First-principles data

Task: estimate the r²SCAN result for monoclinic magnesium diazide (space group P2/m, No. 10).
Answer: ρ 1.68 g cm⁻³, decomposition energy (negative if stable) 287 meV per atom and crystal binding energy relative to isolated atoms 4.29 eV/atom

Task: estimate the r²SCAN result for CaGa2SbH2 (space group P1).
Answer: ρ 4.34 g cm⁻³, decomposition energy (negative if stable) 48 meV per atom and crystal binding energy relative to isolated atoms 2.88 eV/atom

Task: estimate the r2SCAN+U result for triclinic FeMgF₆ (space group P1̄, No. 2).
Answer: ρ 3.36 g cm⁻³ and decomposition energy (negative if stable) 23 meV per atom

Q: What does r²SCAN give for trigonal Ni₃Sr₂ (space group P3̄m1, No. 164)?
A: The ρ is 4.66 g cm⁻³, the crystal binding energy relative to isolated atoms is 3.56 eV/atom and the electronic density of states at the Fermi level N(EF) is 0.64 per eV per atom.

Q: What does r2SCAN+U give for monoclinic Mn₃AgO₆ (space group P2/m, No. 10)?
A: The ρ is 4.43 g cm⁻³ and the decomposition energy (negative if stable) is 78 meV per atom.

Q: What does r²SCAN give for trigonal Be₂OsC₆N₆ (space group P3̄1m, No. 162)?
A: The ρ is 3.48 g cm⁻³, the decomposition energy (negative if stable) is 408 meV per atom and the crystal binding energy relative to isolated atoms is 5.92 eV/atom.

Task: estimate the r²SCAN result for tetragonal BiNi₉ (space group P4/mmm, No. 123).
Answer: ρ 9.23 g cm⁻³, decomposition energy (negative if stable) 33 meV per atom, crystal binding energy relative to isolated atoms 4.38 eV/atom and electronic density of states at the Fermi level N(EF) 1.17 per eV per atom

Task: estimate the r2SCAN+rVV10 result for rhombohedral manganese antimony telluride (space group R3̄m, No. 166).
Answer: ρ 6.29 g cm⁻³, decomposition energy (negative if stable) 4 meV per atom and crystal binding energy relative to isolated atoms 2.97 eV/atom